DFT results

Gd3GaO6(110) covered by Gd2Sn2O7(110) was studied in r2SCAN+rVV10, where its work of separation equals 1.07 J/m², its shortest interfacial contact distance equals 2.14 Å and its interface dipole potential step ΔV equals 0.304 eV.
Within r2SCAN+SOC, holes in the valence band of rhombohedral BaSr(SeO3)2 (space group R-3, #148) is found to have a largest ratio of power factor to scattering time at 300 K of 8.5 ×10¹⁰ W/(m K² s), a largest ratio of power factor to scattering time at 600 K of 17 ×10¹⁰ W/(m K² s) and a largest ratio of power factor to scattering time at 900 K of 20 ×10¹⁰ W/(m K² s).